According to r2SCAN+U, a (101) slab of Th2S3-type Ti2O3 (O termination above O and Ti, from the bulk band edges) has a surface ionization energy of 4.42 eV.